Computed values

AlAu₅ (Cmmm); r2SCAN; unit cell volume 204.1 Å³; number of atoms in the cell 12; volume per atom 17.01 Å³